Compound  Space group  System  lab value  Method  Remark  Result
intermetallic Y5RuPd4  P4/mmm  -  -  r2SCAN meta-GGA  -  density of states at the Fermi energy 0.47 per eV per atom
AmOCl  P4/nmm  (1 0 0) facet, slab thickness = 9.9 Å  -  HSEsol  doubtful  calculated energy gap 2.1 eV
C9H20O4S2  P-1  -  -  r2SCAN+rVV10  -  S 3p orbital occupancy per atom 1.7; occupied S 3p band centre relative to the VBM -5.66 eV
BaAlBO4  Cm  -  -  r2SCAN meta-GGA  -  heat of formation -3.1 eV/atom
InSiTe  R-3m  temperature: 300 K  -  r2SCAN+rVV10  -  median heat-carrier speed in the most thermally conductive direction 1.5 km/s; median relaxation time of heat-carrying phonons along the highest-κ direction 69 ps
GeO2  Ima2  -  GeO2 (phase not stated): cohesive energy = 5.01 eV per atom (heats of formation), density = 4.228 g/cm³ (given as specific gravity)  r2SCAN meta-GGA  -  energy above the ground-state hull 96 meV atom⁻¹; E_coh 4.91 eV/atom; theoretical density 3.01 g/cc
pyrite-type PbO2  Pa-3  temperature: 600 K  -  r2SCAN meta-GGA  -  phononic part of the thermal conductivity 2.4 W/(m·K); lattice thermal conductivity κ_l in the absence of isotopic disorder 2.4 W/(m·K); κ_ph with boundary scattering for 100 nm grains 2.2 W/(m·K); phonon thermal diffusivity 0.79 mm²/s; volumetric specific heat at constant volume 3.04 MJ/(m³ K); heat-capacity-weighted anharmonic linewidth-to-frequency ratio in percent 6.6
Cmc21 HfGeTe4(010) on Pnma Bi2S3(100)  -  -  -  r2SCAN+rVV10 with HSE06 band edges  -  valence band offset E_v(HfGeTe4) − E_v(Bi2S3) 1.25 eV; conduction band offset E_c(HfGeTe4) − E_c(Bi2S3) 0.271 eV